Simulation summary

With r2SCAN+U+rVV10, we obtain for monoclinic MoBr2Cl2 (C2/m) a cell volume of 535.8 Å³ and a number of formula units Z of 4. With DFT-PBEsol, we obtain for MnFe3N4 (Pc) a cell volume (16 atoms) of 145.6 Å³ and a volume per atom of 9.100 Å³. Calculations on Hf4AlC3 (P63/mmc) with DFT-r2SCAN yield a unit cell volume of 232.2 Å³ and a number of atoms in the cell of 16. Calculations on monoclinic Na2Mn2Cl7 (C2/m) with r2SCAN+U+rVV10 yield a unit cell volume (22 atoms) of 590.5 Å³.